DFT results

CoNi in R-3m was studied in r2SCAN meta-GGA, where its cell volume V (hexagonal axes) equals 127.6 Å³ and its number of formula units Z equals 6.

Ge₃SSe₂ in I4/mmm was studied in GGA-PBE, where its cell volume V (12 atoms) equals 264.3 Å³.

Zr3NbPd8 in C2/m was studied in r2SCAN meta-GGA, where its cell volume V (24 atoms) equals 404.2 Å³ and its volume per atom equals 16.84 Å³.

bcc Fe in Im3̄m was studied in LAK, where its cell volume V equals 25.18 Å³ and its number of atoms in the cell equals 2.

chalcopyrite AgGaSe₂ was studied in DFT-LDA, where its cell volume V (Z = 4) equals 386.0 Å³.

Within r2SCAN+U, Cs2USBr5 in I4mm is found to have a cell volume V (18 atoms) of 679.0 Å³ and a volume per atom of 37.72 Å³.

Fe3Sn in Pm-3m was studied in PET-OMat-S (machine-learned potential), where its cell volume V equals 54.91 Å³ and its number of formula units Z equals 1.

Mg2Ti2Au2AgZn in P-4m2 was studied in GGA-PBEsol, where its cell volume V equals 132.0 Å³ and its number of atoms in the cell equals 8.

LaYAl₂O₆ in R32 was studied in MACE-MPA-0+D3(BJ) (machine-learned potential), where its cell volume V (hexagonal axes) equals 317.8 Å³, its number of atoms in the cell equals 30 and its volume per atom equals 10.59 Å³.

Sn₂Ge₄SiC in Fmm2 was studied in HSE03, where its cell volume V equals 701.5 Å³, its number of formula units Z equals 4 and its volume per atom equals 21.92 Å³.

Within r2SCAN meta-GGA, pyrochlore Sm₂Hf₂O₇ is found to have a cell volume V of 1185 Å³ and a number of formula units Z of 8.

ordered Cd₀.₂₅Mg₀.₇₅Se₀.₅S₀.₂₅Te₀.₂₅ in Cm was studied in r2SCAN meta-GGA, where its cell volume V (16 atoms) equals 441.6 Å³.

Li₁₂Zn₃Al₃Sn₂ in R3m was studied in r2SCAN meta-GGA, where its cell volume V (hexagonal axes) equals 951.0 Å³ and its number of formula units Z equals 3.

CaZn₂P₂ in P3̄m1 was studied in RPBE+D3, where its cell volume V equals 96.28 Å³ and its number of formula units Z equals 1.

In2AlAs3 in I-4m2 was studied in rSCAN, where its cell volume V equals 316.8 Å³ and its number of atoms in the cell equals 12.

Within r2SCAN meta-GGA, MnGe in P4/mmm is found to have a cell volume V of 30.60 Å³ and a number of atoms in the cell of 2.

Within HSE06 hybrid DFT, Y₂InSc₃O₆ in C2/m is found to have a cell volume V of 388.3 Å³ and a number of atoms in the cell of 24.

Within r2SCAN meta-GGA, BaMg2FeH8 in P-3m1 is found to have a cell volume V of 123.0 Å³ and a number of atoms in the cell of 12.

TiSnO₄ in I4₁md was studied in r2SCAN meta-GGA, where its cell volume V equals 270.5 Å³, its number of atoms in the cell equals 24 and its volume per atom equals 11.27 Å³.

RbNiO₂ in Ima2 was studied in r2SCAN+U, where its cell volume V equals 259.4 Å³ and its number of atoms in the cell equals 16.

CaMgZnAl in F4̄3m was studied in OFR2, where its cell volume V equals 329.1 Å³ and its number of atoms in the cell equals 16.

Within r2SCAN+rVV10, In₄Ga₃O₉(AsO₄) in R3 is found to have a cell volume V (hexagonal axes, 63 atoms) of 841.0 Å³.

Within GGA-PBE, LiSr₂Mg₂N₃ in C2/c is found to have a cell volume V of 561.6 Å³, a number of formula units Z of 4 and a volume per atom of 17.55 Å³.

Cs₂TlAsTe₃ in P2₁3 was studied in r2SCAN+rVV10, where its cell volume V equals 1182 Å³, its number of formula units Z equals 4 and its volume per atom equals 42.21 Å³.